Computed values

1. cubic Li₂CdSn (#225): r2SCAN relative increase in electrical resistivity with temperature at 300 K 0.35 % per K, 77 K resistivity 5.8 μΩ cm, lowest 8 nm nanowire resistivity among the three axes at 300 K 37 μΩ cm, current-weighted electron mean free path at 300 K 5.1 nm, Drude relaxation time at 300 K 4.4 fs, electronic thermal conductivity LσT at 300 K (Wiedemann–Franz) 28 W m⁻¹ K⁻¹
2. monoclinic Na₂ZnHfSeS₃ (#8): PET-OMAD-S (machine-learned potential) bulk elastic modulus 38 GPa
3. orthorhombic Sn₂C₃Si₃ (#35): r2SCAN mean density of states in a window of roughly ±0.2 eV centred on EF 0.313 states/eV per atom
4. orthorhombic Mn₃Ni₂RhAs₃ (#38): r2SCAN Mn-3d N(EF) per eV per Mn atom 0.31, Ni-3d N(EF) per eV per Ni atom 0.42, Rh-4d N(EF) per eV per Rh atom 0.52, As-4s N(EF) per eV per As atom 0.032, As-4p N(EF) per eV per As atom 0.25